Computed values

Within r2SCAN+rVV10, gallium(III) telluride (Cc) (600 K) is found to have a frequency below which heat is carried (50%) of 30 cm-1 and a frequency below which heat is carried (90%) of 67 cm-1.